AcNaS4Sr2 (space group No. 10)
functional: r²SCAN+rVV10 shifted to the HSE06 gap
static index of refraction (electronic only): 2.12
ion-clamped dielectric constant: 4.51
n(589 nm): 2.21
Δn(λ → ∞): 0.046
Δn at 589 nm: 0.053
constringence: 16

HfN4Zr2 (space group No. 63)
functional: r2SCAN
formation energy: -1.77 eV per atom

sillenite Bi12O20Si, Al-on-Si substitution (AlSi)
functional: r²SCAN with HSE06 band edges
(0/-) level relative to the valence band maximum: 0.44 eV
(0/-) level's depth below the conduction band minimum: 3.17 eV

AsB2P (space group No. 122)
functional: r2SCAN
rms vibrational amplitude of boron along a single axis at T = 298 K: 0.062 Å
rms vibrational amplitude of arsenic along a single axis at T = 298 K: 0.052 Å
rms vibrational amplitude of phosphorus along a single axis at T = 298 K: 0.053 Å

ordered GeS0.5Se0.5 (space group No. 166)
functional: AM05
lowest zone-center optical phonon frequency (negative if imaginary): -80.81 cm⁻¹

Ga2STe2 (space group I41md)
functional: r2SCAN
V/N: 34.4 Å³/atom

Cl8KNpPb2 (space group No. 10)
functional: HSE06
theoretical bandgap: 3.04 eV

MnPdZr2 (space group No. 123)
functional: r2SCAN
imaginary part of the interband dielectric function at 3 eV: 10
imaginary part of the interband dielectric function at 5 eV: 9.5

GeLi2O3 (space group No. 15)
functional: r2SCAN
density: 4.45 g/cc
ΔE vs. competing phases: -42 meV per atom
E_coh: 4.73 eV per atom
experiment: GeLi2O3 (Cmc21): density = 3.5 g/cm³ (single crystal, 293 K, ultrasonic velocity)

TiN (100)–1L MoS2 interface
functional: r²SCAN+rVV10
work per unit area to rigidly separate the interface: 0.733 J/m^2
interlayer distance: 2.912 Å
contact work function: 2.896 eV
vacuum level with the sheet relative to that without it: 1.451 eV

Ba3P3N7 (space group P2/c), (010) surface, ending in 2 Ba over N
functional: r2SCAN
surface energy σ: 0.60 J/m^2

NiRuF6 (space group R-3)
functional: r²SCAN+U
Pugh's ductility index (B/G): 1.32
longitudinal sound velocity: 4.21 km/s
vt: 2.59 km/s
average speed of sound: 2.86 km/s
Debye temp.: 370 K
κph,min: 0.99 W/m·K

Ag2F7Rb2 (space group No. 2)
functional: r2SCAN
convex hull distance ΔE_hull: 78 meV per atom
E_coh: 3.13 eV per atom
density: 3.83 g/cc

Al2RhRu3Ti2 (space group No. 119)
functional: PBEsol
electronic density of states near the Fermi level (within about 0.2 eV): 0.490 states/eV per atom
VRH shear modulus G: 109.5 GPa
polycrystalline Young's modulus (Hill): 283.1 GPa
elastic constant C11: 369.5 GPa
elastic constant C12: 161.4 GPa
elastic constant C13: 150.8 GPa

Cu7P (space group No. 225)
functional: r2SCAN
unscreened Drude plasma frequency ħω_p: 5.52 eV
lowest plasmon energy: 15.05 eV
plasmonic figure of merit −ε′/ε″ at 633 nm: 1.2
solar absorptance at zero transmittance: 24 %
visible light transmittance of a 10 nm film: 27 %
average interband dielectric loss factor ε″ over the 800–2500 nm band: 68

GaN, C–Zn complex (CN–ZnGa)
functional: HSE06
remark: shallow levels aren't counted
upper limit of the stable charge-state range: 4 e
lowest charge at which the defect is stable: -2 e

MnZn5 (space group Cmmm)
functional: r2SCAN
density of states at the Fermi energy: 0.30 per eV per atom

CrMoTa2 (space group No. 123)
functional: r2SCAN
absolute value of the nuclear quadrupole coupling constant of chromium: 3.77 MHz
highest NQR transition frequency for Cr: 1.88 MHz

CrP (space group No. 194)
functional: r2SCAN
Drude plasma energy ħΩ_p: 2.79 eV
square root of the mean-square Fermi velocity: 3.12 ×10⁵ m/s
ρλ: 23.8 ×10⁻¹⁶ Ω m²
minimum unscreened plasma frequency: 2.22 eV
max. plasma freq.: 3.68 eV
ρλ product along the best axis: 12.3 ×10⁻¹⁶ Ω m²

Ge2HfSc2(1 0 0) slab (space group No. 127), film thickness 3.6 Å
functional: HSEsol
remark: doubtful: it includes the strain energy of another functional's geometry
surface energy σ: 2.06 J/m^2

AuCuIn2 (space group No. 187)
functional: BEEF-vdW
remark: doubtful
average band velocity magnitude at EF: 9.509 10⁵ m/s

C13H11NO (space group No. 2)
functional: r²SCAN+rVV10
effective electron mass at 3° to the a direction: 3.9 m_0
conduction-band effective mass at 15° from the normal to the (001) plane: 13 m_0

CoFe10Pd (space group No. 12), +1% uniaxial strain parallel to [010]
functional: PBEsol
electronic density of states near the Fermi level (within about 0.4 eV): 0.853 states/eV per atom
spin polarization near the Fermi level: -8.43 %
max. atomic spin moment ms: 2.720 Bohr magnetons
elastic strain energy: 0.507 meV per atom
uniaxial stress (tension positive): 1.393 GPa

IrLaO6Sc (space group No. 163)
functional: r2SCAN
max. atomic-sphere spin moment ms: 1.16 Bohr magnetons